AgBa$_6$I$_5$ in C2/m, No. 12 by r2SCAN+rVV10 -> energy above hull 0.0 meV/atom, cohesive energy 3.34 eV/atom, states at Fermi level 0.52 per eV per atom, unenhanced Sommerfeld coefficient 14.8 mJ/(mol K²), density 5.15 g/cm³, formation energy with spin-orbit coupling -1.345 eV/atom
AgCo4Ni3 in P3m1 by PBEsol+DMFT -> electronic heat capacity coefficient γ 95.92 mJ/(mol K²)
As$_4$BeMgPb$_2$ in I$\bar{4}$, No. 82 by PBEsol -> lowest optical phonon at the zone centre (negative if imaginary) 46.46 cm⁻¹, mean linear thermal expansion coefficient at 300 K 4.406 10⁻⁶/K, mean Grüneisen parameter at 300 K 0.470, heat capacity at constant pressure at 300 K 183.12 J/(mol K), entropy at 298.15 K 290.56 J/(mol K)
Ni$_2$W in Immm, No. 71 by PBEsol+DMFT -> electronic heat capacity coefficient γ 4.830 mJ/(mol K²)
MgAg2Ga2 in R-3m by r2SCAN -> energy above hull 98 meV/atom, cohesive energy 2.63 eV/atom, states at Fermi level 0.27 per eV per atom, unenhanced Sommerfeld coefficient 3.20 mJ/(mol K²), density 7.10 g/cm³
Ir$_4$MoSi$_2$W in P4/mmm, No. 123 by PBEsol+DMFT -> electronic heat capacity coefficient γ 5.840 mJ/(mol K²)
CaIn$_4$Ir in Pmma, No. 51 by r2SCAN -> energy above hull 0.0 meV/atom, cohesive energy 3.60 eV/atom, states at Fermi level 0.21 per eV per atom, unenhanced Sommerfeld coefficient 2.94 mJ/(mol K²), density 8.26 g/cm³, formation energy with spin-orbit coupling -0.462 eV/atom
SrScPt2 in P4/mmm by r2SCAN -> energy above hull 50 meV/atom, cohesive energy 5.36 eV/atom, states at Fermi level 0.51 per eV per atom, unenhanced Sommerfeld coefficient 4.80 mJ/(mol K²), density 10.39 g/cm³, formation energy with spin-orbit coupling -1.015 eV/atom
Ni3MoTe4 in P-43m by r2SCAN -> energy above hull 42 meV/atom, cohesive energy 3.76 eV/atom, states at Fermi level 0.67 per eV per atom, unenhanced Sommerfeld coefficient 12.72 mJ/(mol K²), density 6.86 g/cm³, formation energy with spin-orbit coupling -0.169 eV/atom
AuBPd$_4$ in C2/m, No. 12 by r2SCAN, harmonic, at constant volume -> harmonic heat capacity at 298 K by r2SCAN 135.6 J/(mol K)
CaIr$_2$La$_4$ in Ima2, No. 46 by r2SCAN -> energy above hull 104 meV/atom, cohesive energy 5.06 eV/atom, states at Fermi level 0.89 per eV per atom, unenhanced Sommerfeld coefficient 14.77 mJ/(mol K²), density 7.04 g/cm³, formation energy with spin-orbit coupling -0.463 eV/atom
HfNiSi in Pnma, No. 62 by r2SCAN -> volume at 300 K 14.55 Å³/atom, density at 300 K 10.09 g/cm³, static bulk modulus 183 GPa, bulk modulus at 0 K 180 GPa, bulk modulus at 300 K 177 GPa, heat capacity at constant pressure at 300 K 68.4 J/(mol K)
CaYPd8B2 in P6/mmm by r2SCAN -> energy above hull 43 meV/atom, cohesive energy 4.89 eV/atom, states at Fermi level 0.25 per eV per atom, unenhanced Sommerfeld coefficient 7.1 mJ/(mol K²), density 8.73 g/cm³
Ba$_4$O$_{12}$Ta$_2$W in R3m, No. 160 by r2SCAN -> vibrational entropy (50 K) 44 J/(mol K), vibrational entropy (100 K) 141 J/(mol K), vibrational entropy (200 K) 321 J/(mol K), vibrational entropy (298 K) 462 J/(mol K), vibrational entropy (600 K) 752 J/(mol K), vibrational entropy (1000 K) 984 J/(mol K)
amorphous Ge36As20Se44 by r2SCAN+rVV10 (remark: a learned potential made the glass) -> vibrational entropy at 300 K 4.67 k_B per atom, zero-point energy 28.1 meV/atom
Mn2CoB2 in Cmmm by r2SCAN, harmonic, at constant volume -> harmonic heat capacity at 298 K by r2SCAN 93.0 J/(mol K)